Simulation summary

BiTeI (P3m1) by r²SCAN+D4 => unit cell volume (3 atoms) 116.9 Å³
orthorhombic CaCoCuLa (Amm2, #38) by DFT (r2SCAN) => cell volume 181.2 Å³, number of atoms in the cell 8
CaSn (Cmcm) by DFT-PBEsol => unit cell volume 235.0 Å³, number of atoms in the cell 8
Sc3W15In2 (P4/mmm) by DFT-PBE => cell volume (Z = 1) 350.8 Å³
tetragonal AuF₄K (I4/mcm, #140) by DFT (r2SCAN) => volume of the conventional unit cell 409.0 Å³, number of formula units Z 4
trigonal GeSeZn (P3m1, #156) by DFT-PBEsol => unit cell volume (Z = 1) 56.96 Å³, volume per atom 18.99 Å³
triclinic CoFe₅ (P1̄, #2) by SevenNet-0 (machine-learned potential) => volume of the unit cell (Z = 1) 68.67 Å³
trigonal AlAs₂Ti (P3m1, #156) by r²SCAN+rVV10 => volume of the unit cell (Z = 20) 1587 Å³